Simulation summary

compound & method & remark & vibrational entropy at 300 K [k_B per atom] & zero-point energy [meV/atom] \\
\hline
silicon-carbon-hydrogen glass (29 at.% Si, 42 at.% C and 29 at.% H, 2.034 g/cm3) & r²SCAN+rVV10 & a learned potential made the glass & 1.011 & 160 \\
silicon aluminum boron oxynitride glass (Si$_{0.7}$Al$_{0.24}$B$_{0.06}$O$_{0.442}$N$_{0.939}$) & r²SCAN+rVV10 & a learned potential made the glass & 1.32 & 108 \\